With r²SCAN, we obtain for InPdRhZr (No. 216) an unscreened Drude plasma frequency ħω_p of 4.31 eV, a lowest plasmon energy of 12.93 eV, a solar absorptance α_s (opaque) of 47 %, a luminous transmittance of a 10 nm thick film of 30 % and an average interband contribution to Im(ε) in the 800–2500 nm range of 30.

With r²SCAN+rVV10, we obtain for Ba5La3S8 (No. 166) an unscreened Drude plasma frequency ħω_p of 3.60 eV, a lowest plasmon energy of 1.57 eV, a width of the transparent region above the plasmon frequency of 0.18 eV, a solar absorptance α_s (opaque) of 63 %, a luminous transmittance of a 10 nm thick film of 91 % and a spectral width of the hyperbolic regime of 0.00 eV.

With r²SCAN, we obtain for Ca4SnZn3 (No. 166) an unscreened Drude plasma frequency ħω_p of 5.02 eV, a minimum unscreened plasma energy over polarizations of 4.97 eV, a lowest plasmon energy of 11.74 eV, a negative of the ratio of the real to the imaginary part of the permittivity at 633 nm of 0.44, a solar absorptance α_s (opaque) of 37 % and a luminous transmittance of a 10 nm thick film of 35 %.

With r²SCAN, we obtain for CuY2Zn16 (No. 160) an unscreened Drude plasma frequency ħω_p of 4.09 eV, a lowest plasmon energy of 12.70 eV, a solar absorptance α_s (opaque) of 35 %, a luminous transmittance of a 10 nm thick film of 18 %, a spectral width of the hyperbolic regime of 0.00 eV and an average interband contribution to Im(ε) in the 800–2500 nm range of 48.

Calculations on YPd2B2C (I4/mmm) with r²SCAN yield an unscreened Drude plasma frequency ħω_p of 5.01 eV, a minimum unscreened plasma energy over polarizations of 4.89 eV, a lowest plasmon energy of 13.52 eV, a solar absorptance α_s (opaque) of 48 %, a luminous transmittance of a 10 nm thick film of 42 % and a spectral width of the hyperbolic regime of 0.00 eV.

With r²SCAN, we obtain for B4TiV (No. 71) an unscreened Drude plasma frequency ħω_p of 5.45 eV, a minimum unscreened plasma energy over polarizations of 4.91 eV, a lowest plasmon energy of 11.47 eV, a negative of the ratio of the real to the imaginary part of the permittivity at 633 nm of 0.00, a solar absorptance α_s (opaque) of 41 % and a luminous transmittance of a 10 nm thick film of 22 %.

Calculations on Cu2Hf3Zn9 (No. 71) with r²SCAN yield an unscreened Drude plasma frequency ħω_p of 3.79 eV, a minimum unscreened plasma energy over polarizations of 3.28 eV, a lowest plasmon energy of 14.30 eV, a negative of the ratio of the real to the imaginary part of the permittivity at 633 nm of 0.28, a solar absorptance α_s (opaque) of 40 % and a luminous transmittance of a 10 nm thick film of 32 %.

Calculations on Ca2NiIrN2 (P42/mnm) with r²SCAN yield an unscreened Drude plasma frequency ħω_p of 4.34 eV, a minimum unscreened plasma energy over polarizations of 1.61 eV, a lowest plasmon energy of 12.27 eV, a negative of the ratio of the real to the imaginary part of the permittivity at 633 nm of 0.08 and a solar absorptance α_s (opaque) of 49 %.

Calculations on Mo2Ta2W3 (No. 166) with r²SCAN yield an unscreened Drude plasma frequency ħω_p of 6.16 eV, a minimum unscreened plasma energy over polarizations of 5.76 eV, a lowest plasmon energy of 15.36 eV, a negative of the ratio of the real to the imaginary part of the permittivity at 633 nm of 0.07, a solar absorptance α_s (opaque) of 36 % and a luminous transmittance of a 10 nm thick film of 18 %.

Calculations on Ag5La4Ni2 (No. 10) with r²SCAN yield an unscreened Drude plasma frequency ħω_p of 3.14 eV, a minimum unscreened plasma energy over polarizations of 2.71 eV, a lowest plasmon energy of 10.37 eV, a negative of the ratio of the real to the imaginary part of the permittivity at 633 nm of 0.26, a solar absorptance α_s (opaque) of 40 % and a luminous transmittance of a 10 nm thick film of 31 %.

With r²SCAN, we obtain for Ga3Ir2Sc2 (No. 12) an unscreened Drude plasma frequency ħω_p of 4.04 eV, a minimum unscreened plasma energy over polarizations of 3.56 eV, a lowest plasmon energy of 16.56 eV, a solar absorptance α_s (opaque) of 46 %, a luminous transmittance of a 10 nm thick film of 31 % and a spectral width of the hyperbolic regime of 0.00 eV.

With r²SCAN, we obtain for Ga2MgP2 (No. 194) an unscreened Drude plasma frequency ħω_p of 1.55 eV, a minimum unscreened plasma energy over polarizations of 1.32 eV, a lowest plasmon energy of 0.54 eV, an interband transition threshold of 1.83 eV, a width of the transparent region above the plasmon frequency of 1.29 eV and a solar absorptance α_s (opaque) of 66 %.

Calculations on La2RuIr3Si4 (P-4m2) with r²SCAN yield an unscreened Drude plasma frequency ħω_p of 3.60 eV, a minimum unscreened plasma energy over polarizations of 3.05 eV, a lowest plasmon energy of 16.26 eV, a solar absorptance α_s (opaque) of 50 %, a luminous transmittance of a 10 nm thick film of 32 % and a spectral width of the hyperbolic regime of 0.00 eV.

With r²SCAN, we obtain for Rh2WZn2 (No. 65) an unscreened Drude plasma frequency ħω_p of 5.68 eV, a minimum unscreened plasma energy over polarizations of 5.21 eV, a lowest plasmon energy of 13.39 eV, a negative of the ratio of the real to the imaginary part of the permittivity at 633 nm of 0.14, a solar absorptance α_s (opaque) of 36 % and a luminous transmittance of a 10 nm thick film of 14 %.

Calculations on K2Cu2MgSe4 (C2/m) with r²SCAN yield an unscreened Drude plasma frequency ħω_p of 2.32 eV, a minimum unscreened plasma energy over polarizations of 1.09 eV, a lowest plasmon energy of 1.72 eV, a width of the transparent region above the plasmon frequency of 0.23 eV, a solar absorptance α_s (opaque) of 71 % and a luminous transmittance of a 10 nm thick film of 86 %.

Calculations on Rh8GeSb2 (Immm) with r²SCAN yield an unscreened Drude plasma frequency ħω_p of 2.84 eV, a minimum unscreened plasma energy over polarizations of 2.45 eV, a lowest plasmon energy of 14.81 eV, a negative of the ratio of the real to the imaginary part of the permittivity at 633 nm of 0.26, a solar absorptance α_s (opaque) of 35 % and a luminous transmittance of a 10 nm thick film of 13 %.

Calculations on Mg2Pt3Sc3 (No. 193) with r²SCAN yield an unscreened Drude plasma frequency ħω_p of 3.16 eV, a minimum unscreened plasma energy over polarizations of 2.96 eV, a lowest plasmon energy of 11.35 eV, a negative of the ratio of the real to the imaginary part of the permittivity at 633 nm of 0.47, a solar absorptance α_s (opaque) of 39 % and a luminous transmittance of a 10 nm thick film of 34 %.

Calculations on Ni4PtY (No. 216) with r²SCAN yield an unscreened Drude plasma frequency ħω_p of 3.26 eV, a negative of the ratio of the real to the imaginary part of the permittivity at 633 nm of 0.32, a solar absorptance α_s (opaque) of 36 %, a luminous transmittance of a 10 nm thick film of 21 % and an average interband contribution to Im(ε) in the 800–2500 nm range of 54.

Calculations on Ge2In3La2 (No. 12) with r²SCAN yield an unscreened Drude plasma frequency ħω_p of 4.01 eV, a minimum unscreened plasma energy over polarizations of 3.55 eV, a lowest plasmon energy of 12.66 eV, a negative of the ratio of the real to the imaginary part of the permittivity at 633 nm of 0.22, a solar absorptance α_s (opaque) of 38 % and a luminous transmittance of a 10 nm thick film of 21 %.

With r²SCAN, we obtain for B4NbV2 (No. 71) an unscreened Drude plasma frequency ħω_p of 4.90 eV, a minimum unscreened plasma energy over polarizations of 4.62 eV, a negative of the ratio of the real to the imaginary part of the permittivity at 633 nm of 0.04, a solar absorptance α_s (opaque) of 41 %, a luminous transmittance of a 10 nm thick film of 24 % and an average interband contribution to Im(ε) in the 800–2500 nm range of 36.

With r²SCAN, we obtain for As4Cu3Sr2Zn (No. 115) an unscreened Drude plasma frequency ħω_p of 4.42 eV, a minimum unscreened plasma energy over polarizations of 0.79 eV, a lowest plasmon energy of 14.57 eV, a solar absorptance α_s (opaque) of 53 %, a luminous transmittance of a 10 nm thick film of 37 % and a spectral width of the hyperbolic regime of 1.01 eV.

Calculations on A15 GeTa3 with r²SCAN yield an unscreened Drude plasma frequency ħω_p of 4.16 eV, a lowest plasmon energy of 20.40 eV, a solar absorptance α_s (opaque) of 42 %, a luminous transmittance of a 10 nm thick film of 17 % and an average interband contribution to Im(ε) in the 800–2500 nm range of 35.

Calculations on Au13Zn3 (No. 99) with r²SCAN yield an unscreened Drude plasma frequency ħω_p of 6.56 eV, a minimum unscreened plasma energy over polarizations of 5.65 eV, a negative of the ratio of the real to the imaginary part of the permittivity at 633 nm of 3.3, a solar absorptance α_s (opaque) of 21 %, a luminous transmittance of a 10 nm thick film of 52 % and a spectral width of the hyperbolic regime of 0.00 eV.

Calculations on Cu2La3Sn7 (No. 65) with r²SCAN yield an unscreened Drude plasma frequency ħω_p of 3.68 eV, a minimum unscreened plasma energy over polarizations of 2.74 eV, a lowest plasmon energy of 12.94 eV, a negative of the ratio of the real to the imaginary part of the permittivity at 633 nm of 0.23, a solar absorptance α_s (opaque) of 35 % and a luminous transmittance of a 10 nm thick film of 22 %.

With r²SCAN, we obtain for Ta11Ru (Immm) an unscreened Drude plasma frequency ħω_p of 6.18 eV, a minimum unscreened plasma energy over polarizations of 5.62 eV, a lowest plasmon energy of 22.18 eV, a negative of the ratio of the real to the imaginary part of the permittivity at 633 nm of 0.17, a solar absorptance α_s (opaque) of 35 % and a luminous transmittance of a 10 nm thick film of 24 %.

With r²SCAN, we obtain for Ag5La6Pt (No. 65) an unscreened Drude plasma frequency ħω_p of 3.86 eV, a minimum unscreened plasma energy over polarizations of 3.46 eV, a lowest plasmon energy of 10.75 eV, a negative of the ratio of the real to the imaginary part of the permittivity at 633 nm of 0.14, a solar absorptance α_s (opaque) of 41 % and a luminous transmittance of a 10 nm thick film of 32 %.

With r²SCAN, we obtain for Sc4Rh2InGa (R-3m) an unscreened Drude plasma frequency ħω_p of 4.75 eV, a lowest plasmon energy of 13.19 eV, a solar absorptance α_s (opaque) of 45 %, a luminous transmittance of a 10 nm thick film of 51 %, a spectral width of the hyperbolic regime of 0.00 eV and an average interband contribution to Im(ε) in the 800–2500 nm range of 26.

With r²SCAN, we obtain for InOTiZr2 (No. 123) an unscreened Drude plasma frequency ħω_p of 2.79 eV, a minimum unscreened plasma energy over polarizations of 2.21 eV, a lowest plasmon energy of 14.81 eV, a negative of the ratio of the real to the imaginary part of the permittivity at 633 nm of 0.00, a solar absorptance α_s (opaque) of 43 % and a luminous transmittance of a 10 nm thick film of 20 %.

Calculations on NPdTi2 (No. 63) with r²SCAN yield an unscreened Drude plasma frequency ħω_p of 3.61 eV, a minimum unscreened plasma energy over polarizations of 2.66 eV, a lowest plasmon energy of 12.60 eV, a solar absorptance α_s (opaque) of 42 %, a luminous transmittance of a 10 nm thick film of 21 % and a spectral width of the hyperbolic regime of 0.00 eV.

Calculations on Al8GdMn4 (No. 139) with r²SCAN yield an unscreened Drude plasma frequency ħω_p of 3.73 eV, a minimum unscreened plasma energy over polarizations of 3.62 eV, a lowest plasmon energy of 16.70 eV, a solar absorptance α_s (opaque) of 43 %, a luminous transmittance of a 10 nm thick film of 27 % and a spectral width of the hyperbolic regime of 0.00 eV.

With r²SCAN+rVV10, we obtain for Ba2Sn4Bi5 (C2/m) an unscreened Drude plasma frequency ħω_p of 3.95 eV, a minimum unscreened plasma energy over polarizations of 3.05 eV, a lowest plasmon energy of 11.15 eV, a negative of the ratio of the real to the imaginary part of the permittivity at 633 nm of 0.46, a solar absorptance α_s (opaque) of 33 % and a luminous transmittance of a 10 nm thick film of 22 %.

Calculations on Ca2N5W2 (No. 12) with r²SCAN yield an unscreened Drude plasma frequency ħω_p of 1.62 eV, a minimum unscreened plasma energy over polarizations of 0.40 eV, a lowest plasmon energy of 0.92 eV, an interband transition threshold of 1.19 eV, a width of the transparent region above the plasmon frequency of 0.27 eV and a solar absorptance α_s (opaque) of 73 %.